Simulation summary

r2SCAN+rVV10 predicts that K2S (111) [Fm-3m] with a HfN (100) [Fm-3m] overlayer has a shortest interatomic distance across the interface of 2.74 angstrom and a potential step due to the interface dipole of 1.68 eV.
r2SCAN+rVV10 predicts that BaSi2O5 (100) [Pnma] with a BeF2 (10-10) [P3_121] overlayer has a shortest interatomic distance across the interface of 1.49 angstrom.
r2SCAN+rVV10 predicts that Pm-3m HoTl(111) on Fd-3m Ge(111) has a shortest interatomic distance across the interface of 2.78 angstrom and a potential step due to the interface dipole of -1.52 eV.
r2SCAN+rVV10 predicts that Im-3m Ta(110) on P42/m PdS(110) has a shortest interatomic distance across the interface of 2.39 angstrom and a potential step due to the interface dipole of -0.878 eV.
r2SCAN+rVV10 predicts that P63/mmc Re(10-10) on Pnma Ca2Ge(001) has a shortest interatomic distance across the interface of 2.49 angstrom and a potential step due to the interface dipole of 2.06 eV.
r2SCAN+rVV10 gives BeO (11-20) [P6_3mc] with a Ru7B3 (11-20) [P6_3mc] overlayer a shortest interatomic distance across the interface of 1.54 angstrom and a potential step due to the interface dipole of 1.26 eV.
r2SCAN+rVV10 predicts that Cmcm SrSn(010) on I4/mmm Sr2TiO4(110) has a shortest interatomic distance across the interface of 2.32 angstrom and a potential step due to the interface dipole of -0.83 eV.
r2SCAN+rVV10 predicts that ZnSiO3 (100) [C2/c] with a LaGaO3 (110) [Pnma] overlayer has a shortest interatomic distance across the interface of 1.93 angstrom.
r2SCAN+rVV10 predicts that LaVO4 (010) [P2_1/c] with a Tl (10-11) [P6_3/mmc] overlayer has a shortest interatomic distance across the interface of 2.79 angstrom and a potential step due to the interface dipole of -0.17 eV.
r2SCAN+rVV10 gives Ba2MgWO6 (110) [Fm-3m] with a FeCo (110) [Pm-3m] overlayer a shortest interatomic distance across the interface of 1.87 angstrom and a potential step due to the interface dipole of 1.61 eV.
r2SCAN+rVV10 predicts that SnO2 (110) [P4_2/mnm] with a MoP (10-10) [P-6m2] overlayer, lattice match 3 has a shortest interatomic distance across the interface of 1.67 angstrom and a potential step due to the interface dipole of -0.557 eV.
r2SCAN+rVV10 predicts that HfO2 (10-1) [P2_1/c] with a ZrNi3 (10-10) [P6_3/mmc] overlayer has a shortest interatomic distance across the interface of 1.95 angstrom and a potential step due to the interface dipole of 0.47 eV.
r2SCAN+rVV10 predicts that MgO (100) [Fm-3m] with a BaNb4O6 (001) [P4/mmm] overlayer has a shortest interatomic distance across the interface of 2.17 angstrom and a potential step due to the interface dipole of 0.221 eV.
r2SCAN+rVV10 gives PbI2 (0001) [P6_3mc] [4H polytype] with an Ir2P (111) [Fm-3m] overlayer a shortest interatomic distance across the interface of 2.67 angstrom and a potential step due to the interface dipole of -0.25 eV.
r2SCAN+rVV10 gives AlSb (110) [F-43m] with a NbP (001) [I4_1md] overlayer a shortest interatomic distance across the interface of 2.61 angstrom.
r2SCAN+rVV10 gives BaSiO3 (001) [P2_12_12_1] with a TaSi2 (0001) [P6_422] overlayer a shortest interatomic distance across the interface of 1.90 angstrom and a potential step due to the interface dipole of 3.27 eV.
r2SCAN+rVV10 predicts that Pnma Co2Si(101) on R-3m GeSb2Te4(0001) has a shortest interatomic distance across the interface of 2.41 angstrom and a potential step due to the interface dipole of 0.440 eV.
r2SCAN+rVV10 gives TaSi2 (10-10) [P6_422] with a NbAs (001) [I4_1md] overlayer, lattice match 2 a shortest interatomic distance across the interface of 2.49 angstrom.
r2SCAN+rVV10 gives BaAgSb (11-20) [P6_3/mmc] with a W (110) [Im-3m] overlayer, lattice match 2 a shortest interatomic distance across the interface of 2.67 angstrom and a potential step due to the interface dipole of 1.85 eV.
r2SCAN+rVV10 gives PbSe (100) [Fm-3m] with an Al (100) [Fm-3m] overlayer a shortest interatomic distance across the interface of 2.72 angstrom.
r2SCAN+rVV10 predicts that Pnnm RuP2(101) on F-43m InAs(100) has a shortest interatomic distance across the interface of 2.25 angstrom and a potential step due to the interface dipole of -0.40 eV.
r2SCAN+rVV10 gives Mg2Sn (110) [Fm-3m] with a ZrTe (10-10) [P-6m2] overlayer a shortest interatomic distance across the interface of 3.01 angstrom and a potential step due to the interface dipole of 0.564 eV.
r2SCAN+rVV10 predicts that P4/nmm ZrSiS(001) on Pnma GeSe(001) has a shortest interatomic distance across the interface of 2.84 angstrom and a potential step due to the interface dipole of 0.51 eV.
r2SCAN+rVV10 predicts that ZnS (110) [F-43m] with a CuAl (10-1) [C2/m] overlayer has a shortest interatomic distance across the interface of 2.27 angstrom and a potential step due to the interface dipole of -0.422 eV.
r2SCAN+rVV10 predicts that LaAlO3 (110) [Pm-3m] with a SiO2 (10-10) [P3_221] overlayer has a shortest interatomic distance across the interface of 1.60 angstrom.
r2SCAN+rVV10 predicts that Sb2Te3 (0001) [R-3m] with a TaAs (103) [I4_1md] overlayer has a shortest interatomic distance across the interface of 2.99 angstrom and a potential step due to the interface dipole of 0.42 eV.
r2SCAN+rVV10 predicts that Fm-3m La(111) on R-3m AgScO2(01-12) has a shortest interatomic distance across the interface of 2.32 angstrom and a potential step due to the interface dipole of 0.11 eV.
r2SCAN+rVV10 gives Im-3m Ta(110) on Pbcn MgTe2O5(010) a shortest interatomic distance across the interface of 1.99 angstrom and a potential step due to the interface dipole of -0.294 eV.
r2SCAN+rVV10 predicts that NiWO4 (120) [P2/c] with an Al (111) [Fm-3m] overlayer has a shortest interatomic distance across the interface of 1.82 angstrom and a potential step due to the interface dipole of -0.951 eV.
r2SCAN+rVV10 gives P-3m1 Sc2C(01-11) on F-43m SiGe(110) a shortest interatomic distance across the interface of 1.90 angstrom and a potential step due to the interface dipole of -1.58 eV.
r2SCAN+rVV10 gives K2S (111) [Fm-3m] with a TmAu (111) [Pm-3m] overlayer a shortest interatomic distance across the interface of 2.73 angstrom and a potential step due to the interface dipole of 2.31 eV.
r2SCAN+rVV10 predicts that YScO3 (100) [Pnma] with a Pd (110) [Fm-3m] overlayer has a shortest interatomic distance across the interface of 2.03 angstrom and a potential step due to the interface dipole of 0.842 eV.